Simulation summary

cubic perovskite potassium manganese fluoride (space group Pm-3m) | r²SCAN | unit cell volume (Z = 1): 73.25 Å³ | volume per atom: 14.65 Å³
ScAlPAs (space group P-4m2) | LDA | unit cell volume: 188.5 Å³ | number of formula units Z: 2
IrCuAl4 (space group I422) | PET-OMat-S (machine-learned potential) | unit cell volume (Z = 2): 185.9 Å³
Y4AlN3 (space group P6_3/mmc) | r²SCAN+rVV10 | unit cell volume: 277.6 Å³ | number of formula units Z: 2
Bi3SbSe2Te4 (space group R3m) | GFN1-xTB (tight binding) | unit cell volume (hexagonal axes, 30 atoms): 858.7 Å³
FeNi3CuAl3 (space group P4mm) | WC | unit cell volume: 92.09 Å³ | number of atoms in the cell: 8
SiGe (space group Pmma) | r²SCAN | unit cell volume: 85.43 Å³ | number of formula units Z: 2
GeHf2N4 (space group Pm) | GGA-PBE | unit cell volume: 216.0 Å³ | number of formula units Z: 2 | volume per atom: 15.43 Å³
ZnIn2Se4 (space group I-4) | r²SCAN+rVV10 | unit cell volume: 375.8 Å³ | number of formula units Z: 2 | volume per atom: 26.84 Å³
Sc2Hf2Rh3 (space group R-3m) | r²SCAN | unit cell volume (hexagonal axes, Z = 3): 397.9 Å³ | volume per atom: 18.95 Å³
TiFe2Si3 (space group Cmmm) | LDA | unit cell volume (Z = 2): 160.7 Å³ | volume per atom: 13.39 Å³
In2GaAlO6 (space group Cm) | GGA-PBEsol | unit cell volume: 232.1 Å³ | number of formula units Z: 2
NaCd2InTe4 (space group I-42m) | r²SCAN+rVV10 | unit cell volume: 576.2 Å³ | number of formula units Z: 2
CdHgSSe (space group P3m1) | GGA-PBEsol | unit cell volume: 107.5 Å³ | number of atoms in the cell: 4 | volume per atom: 26.87 Å³
Ni2RuRh2 (space group P-3m1) | r²SCAN | unit cell volume: 63.25 Å³ | number of formula units Z: 1 | volume per atom: 12.65 Å³
open-framework silicon (Si24) | GFN1-xTB (tight binding) | unit cell volume: 569.5 Å³ | number of atoms in the cell: 24
TlAuS2 (space group C2/c) | r²SCAN | unit cell volume (16 atoms): 453.8 Å³ | volume per atom: 28.36 Å³
Mn2Pd3Sn (space group C2/m) | r²SCAN | unit cell volume: 380.6 Å³ | number of atoms in the cell: 24 | volume per atom: 15.86 Å³
V12MnGe3 (space group Pmmm) | r²SCAN | unit cell volume (16 atoms): 210.4 Å³ | volume per atom: 13.15 Å³
Ca3Mg2Au2P4 (space group P-3m1) | GGA-PBEsol | unit cell volume (Z = 1): 227.7 Å³
InBPAs (space group R3m) | GGA-PBEsol | unit cell volume (hexagonal axes, 12 atoms): 213.3 Å³ | volume per atom: 17.78 Å³
Au2B (space group Pnnm) | vdW-DF-cx | unit cell volume (6 atoms): 91.87 Å³
strontium hexafluorotitanate (space group R-3) | r²SCAN | unit cell volume (hexagonal axes, 24 atoms): 456.2 Å³ | volume per atom: 19.01 Å³
WTiSn2Se8 (space group C2/m) | MACE-MPA-0 (machine-learned potential) | unit cell volume: 621.2 Å³ | number of atoms in the cell: 24
Ba13LaAcSn13O42 (space group P1) | B3LYP | unit cell volume (Z = 1): 1039 Å³ | volume per atom: 14.84 Å³
Sc4Mg3Pd (space group P4/mmm) | r²SCAN | unit cell volume: 174.2 Å³ | number of formula units Z: 1
pyrochlore lanthanum hafnate | PET-MAD-S 1.6 (machine-learned potential) | unit cell volume (Z = 8): 1244 Å³ | volume per atom: 14.14 Å³
BaZn2Sn (space group R-3m) | rev-vdW-DF2 | unit cell volume (hexagonal axes): 338.3 Å³ | number of atoms in the cell: 12
SnGe4Pb (space group P2_1) | GGA-PBEsol | unit cell volume (12 atoms): 327.8 Å³ | volume per atom: 27.32 Å³
Na3TeF (space group Pm-3m) | r²SCAN | unit cell volume (5 atoms): 101.7 Å³
Ni4CdGa3Bi (space group P4/nmm) | GGA-PBEsol | unit cell volume: 262.8 Å³ | number of formula units Z: 2 | volume per atom: 14.60 Å³
GeSc2Se2Te2 (space group Imm2) | PET-OMAD-S (machine-learned potential) | unit cell volume (14 atoms): 356.0 Å³